Calculated properties

[HSE06 hybrid DFT] Tm2S3 (Fddd) (remark: 4f levels left out): calculated bandgap = 2.7 eV; vs experiment: Tm2S3 (cubic): band gap 2.43 eV
[HSEsol] AcCuMgS3 (actinium copper magnesium sulfide) (Cmcm): calculated bandgap = 2.2 eV
[r2SCAN+rVV10] KSb2 (C2/m): calculated bandgap = 0.5 eV
[DFT (PBEsol)] LaAuGe (P63mc), +1.6% uniaxial strain along [0001], other dimensions held: calculated bandgap = 0.0 eV